Computed values

When a Cd vacancy in CdGa4Sb4Se (R3m) (in the growth limit that most favours this defect) is calculated with r2SCAN+rVV10 with HSE06 band edges, the defect formation energy at the valence band maximum (q = 0) is 1.44 eV, the defect formation energy at the valence band maximum (q = -1) is 1.47 eV and the defect formation energy at the valence band maximum (q = -2) is 1.58 eV.
We ran rVV10 on Mo2CrS2Se4 (P3m1) ((0001) plane strained biaxially by -1%) (remark: not the ground state; doubtful) and found that its atomic volume is 20.0 Å^3/atom.
When GeMo2N4 (R3m) is calculated with r²SCAN, the ρ is 7.06 g/cc, the E_compound − E_competing phases is 77 meV/atom, the atomization energy per atom is 5.25 eV per atom and the D(E_F) is 0.26 per eV per atom.
We ran r²SCAN on the V-W-Mo compound VW2Mo (Fm-3m) and found that its calculated E_g is 0.00 eV.